Crystal; Space group; Method; Volume of the unit cell [Å³]; Number of formula units Z
antimony selenide (Sb2Se3); P21/m, no. 11; DFT (r2SCAN); 298.3; 2